Q: What does r2SCAN+rVV10 give for K2AgYBr6 in P21/c?
A: The out-of-plane hole effective mass (⊥ ab) is 1.4 m0, the hole eff. mass (b direction) is 3.9 m0 and the hole effective mass along the a axis is 4.0 m0.

Task: estimate the r2SCAN+U result for chromium neptunium fluoride (CrNpF<sub>6</sub>) in R-3.
Answer: basal-plane hole effective mass 32 m0 and effective mass of holes in the c direction 24 m0

Q: What does r2SCAN+rVV10 give for Hg<sub>2</sub>BrF in Cm?
A: The hole effective mass at 21° from the normal to the ab plane is 0.57 m0, the hole eff. mass (b direction) is 1.2 m0 and the m*<sub>h</sub> (∥ [10−1]) is 2.4 m0.

Task: estimate the r²SCAN result for sodium palladium iridium fluoride (Na<sub>2</sub>PdIrF<sub>8</sub>) in P-1.
Answer: hole effective mass at 21° from the b axis 17 m0, effective mass of holes at an angle of 23° to [1−10] 22 m0 and hole effective mass at 8° from the normal to the ab plane 37 m0

Q: What does r²SCAN give for Sr5V3O12Br in P63/m?
A: The basal-plane hole effective mass is 10 m0 and the effective mass of holes in the c direction is 2.0 m0.

Task: estimate the r²SCAN result for PbMgS<sub>2</sub>O<sub>8</sub> in C2/m.
Answer: hole eff. mass (b direction) 1.8 m0, effective mass of holes at an angle of 20° to [10−1] 3.2 m0 and hole effective mass at 21° from the normal to the ab plane 6.6 m0

Task: estimate the r2SCAN+rVV10 result for rubidium gold sulfide (RbAuS<sub>3</sub>) in C2/c.
Answer: hole eff. mass (7° from bc-plane normal) 0.92 m0, effective hole mass along a direction tilted 7° from the c axis 2.6 m0 and hole eff. mass (b direction) 4.5 m0

Q: What does r2SCAN+rVV10 give for C<sub>12</sub>H<sub>14</sub>CdCl<sub>2</sub>N<sub>2</sub> in P2<sub>1</sub>/c?
A: The hole effective mass along the a axis is 0.80 m0, the hole eff. mass (b direction) is 30 m0 and the effective mass of holes in the c direction is 48 m0.

Q: What does r2SCAN+rVV10 give for yttrium platinum bromide (Y<sub>7</sub>PtBr<sub>12</sub>) in R-3?
A: The basal-plane hole effective mass is 2.5 m0 and the effective mass of holes in the c direction is 1.2 m0.

Task: estimate the r2SCAN+U result for bismuth manganese oxide (Bi<sub>3</sub>MnO<sub>6</sub>) in Cmc2<sub>1</sub>.
Answer: hole effective mass along the a axis 1.1 m0, hole eff. mass (b direction) 1.2 m0 and effective mass of holes in the c direction 12 m0

Task: estimate the r²SCAN result for InGeNbO<sub>6</sub> in P4<sub>2</sub>nm.
Answer: basal-plane hole effective mass 1.7 m0 and effective mass of holes in the c direction 2.3 m0

Task: estimate the r2SCAN+rVV10 result for silver copper rhodium chloride (Ag<sub>2</sub>CuRhCl<sub>6</sub>) in P1.
Answer: m*<sub>h</sub> (∥ [110]) 3.6 m0, effective mass of holes at an angle of 20° to [101] 4.7 m0 and effective mass of holes at an angle of 16° to [1−1−1] 6.5 m0

Task: estimate the r2SCAN+U+rVV10 result for CrTlH<sub>2</sub>Cl<sub>8</sub> in P-1.
Answer: hole mass 19° off the (010) normal 5.5 m0, effective mass of holes at an angle of 22° to [1−11] 13 m0 and effective mass of holes at an angle of 8° to [10−1] 32 m0

Task: estimate the r²SCAN result for La<sub>2</sub>Si<sub>2</sub>O<sub>7</sub> in P1.
Answer: effective hole mass along a direction tilted 7° from the c axis 3.6 m0, hole eff. mass (9° from bc-plane normal) 9.9 m0 and hole mass 5° off the (010) normal 39 m0

Q: What does r2SCAN+rVV10 give for lanthanum gold aluminum selenide (La<sub>2</sub>AuAlSe<sub>5</sub>) in Cmc2<sub>1</sub>?
A: The hole eff. mass (b direction) is 0.52 m0, the hole effective mass along the a axis is 0.81 m0 and the effective mass of holes in the c direction is 2.6 m0.

Task: estimate the r2SCAN+rVV10 result for potassium barium scandium chloride (KBaScCl<sub>6</sub>) in P-31c.
Answer: basal-plane hole effective mass 6.1 m0 and effective mass of holes in the c direction 1.4 m0

Task: estimate the r2SCAN+rVV10 result for C<sub>10</sub>H<sub>18</sub>CdN<sub>4</sub>O<sub>8</sub> in C2/m.
Answer: hole eff. mass (b direction) 1.9 m0 and hole eff. mass (4° from bc-plane normal) 29 m0

Q: What does r2SCAN+rVV10 give for OsTlOCl<sub>4</sub> in C2/m?
A: The hole eff. mass (b direction) is 0.31 m0, the effective hole mass along a direction tilted 3° from the c axis is 0.62 m0 and the hole eff. mass (3° from bc-plane normal) is 12 m0.

Q: What does r2SCAN+U+rVV10 give for thallium iron chloride (TlFeCl<sub>3</sub>) in C2/c?
A: The hole effective mass along the a axis is 34 m0.

Q: What does r2SCAN+U+rVV10 give for cesium sodium iron bromide (CsNaFeBr<sub>4</sub>) in P-1?
A: The effective mass of holes at an angle of 23° to [110] is 4.8 m0 and the effective mass of holes at an angle of 18° to [1−10] is 6.1 m0.

Q: What does r²SCAN give for olivine-type Mg<sub>2</sub>SiSe<sub>4</sub>?
A: The hole eff. mass (b direction) is 0.67 m0, the hole effective mass along the a axis is 0.87 m0 and the effective mass of holes in the c direction is 1.7 m0.

Q: What does r2SCAN+rVV10 give for BaGeS<sub>3</sub> in P2<sub>1</sub>/c?
A: The hole eff. mass (b direction) is 0.84 m0, the effective hole mass along a direction tilted 4° from the c axis is 1.3 m0 and the hole eff. mass (4° from bc-plane normal) is 4.0 m0.

Task: estimate the r2SCAN+U result for CrTa2O5N in P1.
Answer: hole eff. mass (6° from bc-plane normal) 3.4 m0 and effective mass of holes at an angle of 11° to [011] 18 m0

Task: estimate the r²SCAN result for KAtF2 in R-3m.
Answer: basal-plane hole effective mass 1.2 m0 and effective mass of holes in the c direction 30 m0